| compound | space group | theory | result |
|---|---|---|---|
| Nb3MoSe8 | Pm, no. 6 | r²SCAN+rVV10 | unit cell volume 262.3 Å³; number of atoms in the cell 12; volume per atom 21.86 Å³ |
| orthorhombic cesium sulphate | - | RPBE | unit cell volume (28 atoms) 673.1 Å³ |
| CaHfIr2 | P4/mmm, no. 123 | r²SCAN | unit cell volume (4 atoms) 74.16 Å³ |
| L12 YPt3 | - | r²SCAN+SOC | unit cell volume (4 atoms) 68.83 Å³ |